DFT results

When GeH2ClI (Pna21) is calculated with r2SCAN+D3(BJ), the unit cell volume is 957.2 Å³, the number of atoms in the cell is 40 and the volume per atom is 23.93 Å³.

When Na3SbF6 (P21/c, #14) is calculated with DFT-r2SCAN, the conventional cell volume (Z = 2) is 284.6 Å³.

We ran DFT-PBEsol on Ta2NbC3 (I4/mmm, #139) and found that its unit cell volume (12 atoms) is 131.8 Å³.

We ran PET-OMAD-S (machine-learned potential) on GaSiCN (P3m1, #156) and found that its cell volume V (Z = 1) is 43.10 Å³.

When Zr2CO (R-3m, #166) is calculated with DFT-r2SCAN, the unit cell volume (hexagonal axes, Z = 6) is 302.4 Å³.

We ran DFT-PBE on V2Pt (P4/nmm, #129) and found that its volume of the unit cell is 90.24 Å³ and its number of formula units Z is 2.

We ran DFT-r2SCAN on Ba2AsTaO6 (P4/mmm) and found that its unit cell volume (Z = 1) is 141.2 Å³.

When V3Cr (Fm-3m) is calculated with DFT-PBEsol, the unit cell volume (Z = 4) is 198.3 Å³.

We ran DFT-HSE06 on NaCoF3 (Cmcm) and found that its unit cell volume (20 atoms) is 232.7 Å³.

When ZrMnPt2 (I4/mmm, #139) is calculated with DFT-r2SCAN, the unit cell volume (8 atoms) is 132.1 Å³ and the volume per atom is 16.51 Å³.

When BiTeI (P3m1, #156) is calculated with rev-vdW-DF2, the unit-cell volume is 114.8 Å³ and the number of formula units Z is 1.

We ran vdW-DF on 2H-LiNbS2 and found that its unit cell volume (8 atoms) is 133.4 Å³.

We ran RPBE on perovskite YTiO3 and found that its volume of the conventional unit cell (Z = 4) is 239.6 Å³ and its volume per atom is 11.98 Å³.

When hexagonal ZnTiO3 is calculated with BLYP, the volume of the conventional unit cell (hexagonal axes) is 330.5 Å³, the number of atoms in the cell is 30 and the volume per atom is 11.02 Å³.

We ran EAM (force field) on TiMoPt2Al4 (Pmm2) and found that its cell volume V (8 atoms) is 128.6 Å³ and its volume per atom is 16.08 Å³.

When LuYAl2O6 (P-3m1) is calculated with DFT-PBE, the volume of the unit cell (10 atoms) is 118.3 Å³.